{"compound": "barytocalcite Ba0.5Ca0.5CO3", "system": "small electron polaron", "method": "DFT-r2SCAN", "EST [eV]": 1.86, "trap level below the conduction band edge [eV]": 4.46, "lattice deformation energy [eV]": 2.60, "hopping activation energy Ea [eV]": 1.05}
{"compound": "Cs1 Cu1 S4", "space_group": "#19", "system": "small hole polaron", "method": "r²SCAN+rVV10", "EST [eV]": 0.15, "Et − Ev [eV]": 0.39, "lattice deformation energy [eV]": 0.24}
{"compound": "Ga4SnSb2Se", "space_group": "I-42m", "system": "self-trapped electron", "method": "r²SCAN+rVV10", "remark": "no self-trapped carrier was found", "EST [eV]": 0.00}
{"compound": "Os2Si3", "space_group": "Pbcn", "system": "self-trapped electron", "method": "DFT-r2SCAN", "remark": "no self-trapped carrier was found", "EST [eV]": 0.00}
{"compound": "Ba2 O6 Sr1 Te1", "space_group": "#148", "system": "small hole polaron", "method": "DFT-r2SCAN", "EST [eV]": 0.64, "Et − Ev [eV]": 1.95, "lattice deformation energy [eV]": 1.31, "hopping activation energy Ea [eV]": 0.22}
{"compound": "SrSnO3 (strontium stannate)", "space_group": "#63", "system": "small hole polaron", "method": "DFT-r2SCAN", "EST [eV]": 0.78, "Et − Ev [eV]": 1.86, "lattice deformation energy [eV]": 1.08, "hopping activation energy Ea [eV]": 0.19}
{"compound": "Be1 O3 Zn2", "space_group": "#44", "system": "small hole polaron", "method": "DFT-r2SCAN", "remark": "no self-trapped carrier was found", "EST [eV]": 0.00}
{"compound": "Bi1 Sb1 Te3", "space_group": "#160", "system": "small hole polaron", "method": "r²SCAN+rVV10", "remark": "no self-trapped carrier was found", "EST [eV]": 0.00}
{"compound": "RbZn4(BO3)3", "space_group": "P2/c", "system": "self-trapped electron", "method": "DFT-r2SCAN", "remark": "no self-trapped carrier was found", "EST [eV]": 0.00}
{"compound": "ordered GeSe0.5S0.5", "space_group": "#11", "system": "small hole polaron", "method": "r²SCAN+rVV10", "remark": "no self-trapped carrier was found", "EST [eV]": 0.00}
{"compound": "In6 O12 Te1", "space_group": "#148", "system": "small hole polaron", "method": "DFT-r2SCAN", "EST [eV]": 0.43, "Et − Ev [eV]": 1.18, "lattice deformation energy [eV]": 0.75}
{"compound": "K2NiF4-type strontium orthostannate", "space_group": "#139", "system": "small electron polaron", "method": "DFT-r2SCAN", "remark": "no self-trapped carrier was found", "EST [eV]": 0.00}